Computed values

Li<sub>3</sub>GeSe<sub>3</sub> [R-3, no. 148] was studied in r2SCAN+rVV10, where its volume of the conventional unit cell (hexagonal axes) equals 1026 Å³, its number of atoms in the cell equals 42 and its volume per atom equals 24.44 Å³.